crystal, space group, theory, result
Ca3Hf2PbO9, P-3m1, r2SCAN+rVV10, unit-cell volume 209.5 Å³; number of formula units Z 1
BRu6Zr2, "Fm-3m, No. 225", DFT (PBEsol), volume of the conventional unit cell 507.6 Å³; number of atoms in the cell 36
Al3P2Sb, P3m1, PBE+D3, cell volume (6 atoms) 139.8 Å³; volume per atom 23.30 Å³
Ni2Pd2Pt4Zn, "Imm2, No. 44", PET-OMat-S (machine-learned potential), unit-cell volume 257.4 Å³; number of atoms in the cell 18
Br5Fr2Tl3, "C2/m, No. 12", r2SCAN+rVV10, unit cell volume (20 atoms) 828.4 Å³
CClN, "Pmmn, No. 59", r2SCAN meta-GGA, unit cell volume 126.0 Å³; number of atoms in the cell 6
C6HfNb3Si2, "P3m1, No. 156", SOGGA11, unit cell volume 157.9 Å³; number of formula units Z 1
PbS5Zn4, "I4/mmm, No. 139", DFT (PBEsol), unit-cell volume 361.4 Å³; number of atoms in the cell 20; volume per atom 18.07 Å³
CdMgSeTe, "Pmm2, No. 25", DFT (PBEsol), unit cell volume 121.5 Å³; number of formula units Z 1
CsPbSn4, "P6/mmm, No. 191", r2SCAN+rVV10, unit cell volume (Z = 1) 203.0 Å³
Mg2Ge2PBi2As, C2, DFT (PBEsol), conventional cell volume 444.7 Å³; number of formula units Z 2; volume per atom 27.80 Å³
CaCoCuLa, "Amm2, No. 38", AM05, conventional cell volume 174.6 Å³; number of formula units Z 2
LuO6ScY2, "R3, No. 146", DFT (PBEsol), unit-cell volume (hexagonal axes) 431.6 Å³; number of atoms in the cell 30
ClFHNa, "Ima2, No. 46", r2SCAN meta-GGA, cell volume 253.0 Å³; number of atoms in the cell 16; volume per atom 15.81 Å³
Al3Fe4In3Mn2, "I4/mmm, No. 139", r2SCAN+rVV10, unit cell volume 359.9 Å³; number of formula units Z 2
Cl7Co2Cs, "P2_1/m, No. 11", r2SCAN+U+rVV10, conventional cell volume 501.0 Å³; number of atoms in the cell 20
Hf2SSe3Te2Zr, "Cm, No. 8", rev-vdW-DF2, cell volume (Z = 2) 474.9 Å³
B2K3Nb3O12, "Pmc2_1, No. 26", r2SCAN meta-GGA, unit cell volume 1061 Å³; number of formula units Z 4
AsB2Sb, "P-4m2, No. 115", PBE+D3(BJ), unit cell volume 63.13 Å³; number of formula units Z 1
Zr3C2, Immm, HSE12s, volume of the unit cell (Z = 2) 155.1 Å³; volume per atom 15.51 Å³
LiBaYMgCd2Sb4, P21/m, r2SCAN meta-GGA, unit-cell volume 591.8 Å³; number of atoms in the cell 20
In3NP2, "P3m1, No. 156", PET-OMat-S (machine-learned potential), unit cell volume (Z = 2) 273.6 Å³
Sn9Bi6OSe2, Cm, r2SCAN meta-GGA, unit-cell volume (Z = 2) 1128 Å³
Co3Mn2S2, "R-3m, No. 166", DFT (PBEsol), cell volume (hexagonal axes) 261.0 Å³; number of formula units Z 3
Mo3Ru2V6Zn, "Immm, No. 71", HSE03, conventional cell volume (Z = 2) 328.5 Å³; volume per atom 13.69 Å³
BCo, "Pnma, No. 62", DFT (PBE), volume of the unit cell 64.96 Å³; number of atoms in the cell 8
Hg4S3Te5Zn4, "P3m1, No. 156", MACE-MPA-0 (machine-learned potential), unit cell volume (16 atoms) 475.2 Å³
Mg3O4Zn, "R-3m, No. 166", revPBE+D3(BJ), unit cell volume (hexagonal axes) 229.5 Å³; number of formula units Z 3; volume per atom 9.562 Å³
Br6K2Sn, "I4/m, No. 87", DFT (PBEsol), volume of the unit cell (Z = 2) 577.7 Å³
SiGe2, C2221, PET-OMat-S (machine-learned potential), unit cell volume 490.2 Å³; number of formula units Z 8
β-GeTe, -, SevenNet-l3i5 (machine-learned potential), unit-cell volume 217.3 Å³; number of atoms in the cell 8; volume per atom 27.16 Å³
Co2PdY3, "P4/mmm, No. 123", r2SCAN meta-GGA, cell volume V 120.8 Å³; number of formula units Z 1; volume per atom 20.14 Å³